Crystal  Space group  Case  Method  Remark  Density of states within about 0.2 eV of the Fermi level [states/eV per atom]
Zr2Nb2C3  C2/m  (001) surface, 5.3 Å film  r²SCAN  -  0.637
SnNi6Se2  I4mm, no. 107  -  SOGGA  -  0.645
YNb2Al4  I4/mmm  -  HSE06  -  0.377
Cu7Si  Fm-3m, no. 225  -  vdW-DF3-opt1  doubtful: the k-mesh, or the interpolation on it, may be too coarse  0.273